DFT results

We ran DFT-r2SCAN on the (201̄) surface of Cu₂CdSnSeS₃ (space group #8) (terminated by CdSnS₂ over Cu₂SeS, from the bulk band edges) and found that its surface ionization potential (IP) is 5.20 eV.
When a sheet of HfZrSe3Te (space group C2/m) (1 layer) is calculated with DFT (LDA), the surface ionization potential (IP) is 5.44 eV.
We ran r²SCAN+rVV10 on the (133) surface of La₂Ac₄O₆Te₃ (space group #69) and found that its surface ionization potential (IP) is 3.62 eV.
When the (0001) surface of Cs4MgBi2 (space group R-3m) is calculated with DFT-r2SCAN, the surface ionization potential (IP) is 2.41 eV.
We ran r²SCAN+rVV10 on the (11-1) surface of LaCuTeSe (space group P21/c) (ending in Te over Cu, from the bulk band edges) and found that its surface ionization potential (IP) is 4.81 eV.
When the (011̄2) surface of Ba₃Sc₄O₉ (space group #148) (terminated by BaO over O, from the bulk band edges) is calculated with DFT-HSE06, the surface ionization potential (IP) is 4.92 eV.
We ran DFT-HSE06 on the (102) surface of BiCuSe₂ (space group #62) (terminated by Se over 2 Cu, from the bulk band edges) and found that its surface ionization potential (IP) is 5.23 eV.
When the (110) surface of KBaSb (space group #216) (slab thickness = 11.5 Å) is calculated with LAK, the surface ionization potential (IP) is 3.16 eV.
We ran DFT-HSE06 on the (111̄) surface of Cd₂Ge₂AsP₃ (space group #5) (terminated by P over CdGe, from the bulk band edges) and found that its surface ionization potential (IP) is 5.38 eV.
We ran HISS+SOC on a 2D slab of Tl₂HfSe₃ (space group #11) (1L nanosheet) and found that its surface ionization potential (IP) is 4.58 eV.
We ran r²SCAN+rVV10 on the (11̄0) surface of Sr₂Sn(Se₄)(OH)₆·6H₂O (space group #2) (terminated by H (out of OH₃) over O, H, Sr, OH₂ (out of OH₃) and 2 O, from the bulk band edges) and found that its surface ionization potential (IP) is 4.58 eV.
When the (001) surface of Cr₂O₂(TeO₃) (space group #2) is calculated with DFT-r2SCAN, the surface ionization potential (IP) is 4.05 eV.
We ran r²SCAN+rVV10 on the (110) surface of CuGaTeSe (space group #9) (terminated by Cu over Te, from the bulk band edges) and found that its surface ionization potential (IP) is 4.74 eV.
We ran BEEF-vdW on a (010)-oriented film of Ag₂Cu₂TeO₆ (~9 Å thick, indexed on the ordered crystal's axes, outermost Cu replaced by Zn) and found that its ionization potential (IP) is 4.99 eV.
When the (010) surface of AgInTeS (space group #9) (terminated by Ag over InTeS, from the bulk band edges) is calculated with DFT-HSE06, the surface ionization potential (IP) is 5.79 eV.
When the (010) surface of Mg₄Zn₇O₁₁ (space group #9) is calculated with DFT-r2SCAN, the surface ionization potential (IP) is 5.72 eV.
When the (100) surface of In₂GaP₂Sb (space group #119) (slab thickness = 10.5 Å) is calculated with HISS, the surface ionization potential (IP) is 5.10 eV.
We ran r²SCAN+rVV10 on the (100) surface of Hg2CdS3 (space group Cmc21) and found that its surface ionization potential (IP) is 5.54 eV.
We ran DFT-HSE06 on the (120) surface of Ba(OH)₂·H₂O (space group #26) (terminated by H over a half layer of O₂H₂, a half layer of O₂H₂, O, Ba, H and H, from the bulk band edges) and found that its surface ionization potential (IP) is 6.47 eV.
When the (112̄0) surface of RbBrF₂ (space group #166) (slab thickness = 9.1 Å) is calculated with HSE12s, the surface ionization potential (IP) is 7.28 eV.
We ran DFT-HSE06 on the (001) surface of TiWO₄ (space group #10) (terminated by O over Ti, O, O and W, from the bulk band edges) and found that its surface ionization potential (IP) is 5.67 eV.
When the (110) surface of SrInF₅ (space group #15) (terminated by F over F and Sr, from the bulk band edges) is calculated with DFT-HSE06, the surface ionization potential (IP) is 10.12 eV.
When the (0001) surface of Ba5Ru2O9I2 (space group P63/mmc) is calculated with r²SCAN+rVV10, the surface ionization potential (IP) is 5.41 eV.
We ran DFT-r2SCAN on the (100) surface of 4M-YSeF (terminated by F over Y, from the bulk band edges) and found that its surface ionization potential (IP) is 5.88 eV.